DFT (LDA) run on β-NaN3 finished: unit cell volume (hexagonal axes, Z = 3) = 160.1 Å³
PET-OMAD-S (machine-learned potential) run on Sn2CGe (space group P3m1) finished: conventional cell volume = 86.39 Å³, number of formula units Z = 1